{"formula": "YTiRh2", "sg": "P4/mmm", "xc": "vdW-DF-cx", "cell volume V [Å³]": 67.49, "number of atoms in the cell": 4, "volume per atom [Å³]": 16.87}
{"formula": "orthorhombic GeSb₂Se₅", "sg": "#62", "xc": "r2SCAN+rVV10", "cell volume V (32 atoms) [Å³]": 910.4}
{"formula": "orthorhombic Y₂AuTe", "sg": "#63", "xc": "r2SCAN+rVV10", "cell volume V [Å³]": 422.2, "number of formula units Z": 4}
{"formula": "BIBO (bismuth triborate)", "xc": "PBEsol", "cell volume V [Å³]": 231.8, "number of formula units Z": 2}
{"formula": "CsGaP", "sg": "P42/mcm", "xc": "HSEsol", "cell volume V [Å³]": 553.4, "number of atoms in the cell": 12}
{"formula": "B2 AlCo", "sg": "#221", "xc": "PBE", "cell volume V [Å³]": 23.17, "number of atoms in the cell": 2}
{"formula": "β-strontium cyanamide", "xc": "LDA", "cell volume V (hexagonal axes, 12 atoms) [Å³]": 194.9, "volume per atom [Å³]": 16.24}
{"formula": "rhombohedral Zn₂AlBiO₆", "sg": "#146", "xc": "PET-OMat-S (machine-learned potential)", "cell volume V (hexagonal axes, 30 atoms) [Å³]": 340.6}